Simulation summary

HSE06+SOC run on BaGa2As2 [P21/c] finished: electron band mass = 0.46 m₀